Calculated properties

Sc4OsCl4 (space group No. 15)
functional: r2SCAN
magnetic moment per atom: 0.0 μB/atom

NaCuZrTe3 (space group No. 63)
functional: r²SCAN+rVV10
magnetic moment per atom: 0.0 μB/atom

Ba2CuSbTe (space group No. 194)
functional: r2SCAN
magnetic moment per atom: 0.0 μB/atom

BaSrBe4P4 (space group Cmmm)
functional: r2SCAN
magnetic moment per atom: 0.0 μB/atom

NaZnSb (space group P4/nmm)
functional: PBE
magnetic moment per atom: 0.0 μB/atom

LiZrNiAl (space group No. 216)
functional: PBE
magnetic moment per atom: 0.0 μB/atom

RbLiMnO2 (space group I-4m2)
functional: r2SCAN
magnetic moment per atom: 0.0 μB/atom

TlIn3Br4 (space group No. 59)
functional: optB86b-vdW
magnetic moment per atom: 0.0 μB/atom

Ca2RhH5 (space group No. 129)
functional: r2SCAN
magnetic moment per atom: 0.0 μB/atom

V2CN (space group No. 156), with the lattice vectors of Nb2CN
functional: PW91
magnetic moment per atom: 0.5 μB/atom

RaBa3 (space group No. 221)
functional: r2SCAN
magnetic moment per atom: 0.0 μB/atom

calcium metaborate (space group No. 82)
functional: HSE06
magnetic moment per atom: 0.0 μB/atom

CoPtO4 (space group No. 14)
functional: r2SCAN
magnetic moment per atom: 0.2 μB/atom

Cs5LiS3 (space group Pm)
functional: r2SCAN
magnetic moment per atom: 0.0 μB/atom

ThSeS (space group P42/mmc)
functional: HSE06
magnetic moment per atom: 0.0 μB/atom

AuBe (space group Pm-3m)
functional: PBE
magnetic moment per atom: 0.0 μB/atom

HfZr2O6 (space group P21/c)
functional: r2SCAN
magnetic moment per atom: 0.0 μB/atom

potassium monoferrite (space group No. 46)
functional: r²SCAN+U
magnetic moment per atom: 0.0 μB/atom

CeOF2 (space group No. 194)
functional: r2SCAN
magnetic moment per atom: 0.0 μB/atom

Sr3In2 (space group No. 139)
functional: r2SCAN
magnetic moment per atom: 0.0 μB/atom

MnMoTeO6 (space group No. 18)
functional: r²SCAN+U+rVV10
magnetic moment per atom: 0.0 μB/atom

rubidium hexachloroantimonate(V) (space group No. 15)
functional: PBE
magnetic moment per atom: 0.0 μB/atom

TiMnAl (space group Imma)
functional: r2SCAN
magnetic moment per atom: 0.6 μB/atom

LaFe4P12 (space group No. 204)
functional: PBE
magnetic moment per atom: 0.0 μB/atom